Calculated properties

crystal, method, remark, refractive index at 1550 nm
amorphous Se₈₄Si₁₆, r²SCAN with HSE06's shift, a learned potential made the glass, 2.346
amorphous S₈₁Te₁₄Ge₅, r²SCAN with HSE06's shift, a learned potential made the glass, 2.496
amorphous Se₆₁Ge₂₅Sb₉Te₅, r²SCAN with HSE06's shift, a learned potential made the glass, 2.704
amorphous Te₆₃Si₃₇, r²SCAN with HSE06's shift, a learned potential made the glass, 3.007
amorphous Ge₄₃Se₃₇Si₂₀, r²SCAN with HSE06's shift, a learned potential made the glass, 3.551
amorphous Se₉₁Ge₉, r²SCAN with HSE06's shift, a learned potential made the glass, 2.562
amorphous Ge₃₁Sb₂₇Te₂₅S₁₇, r²SCAN with HSE06's shift, a learned potential made the glass, 4.690
amorphous Se₅₉As₄₁, r²SCAN with HSE06's shift, a learned potential made the glass, 2.903
amorphous Sb26As23Ge21Te30, r²SCAN with HSE06's shift, a learned potential made the glass, 5.128
amorphous Te₈₀Ge₁₃Ga₇, r²SCAN with HSE06's shift, a learned potential made the glass, 4.370
amorphous Sb₅₁S₄₉, r²SCAN with HSE06's shift, a learned potential made the glass, 3.398
amorphous As₀.₃Se₀.₇, r²SCAN with HSE06's shift, a learned potential made the glass, 2.810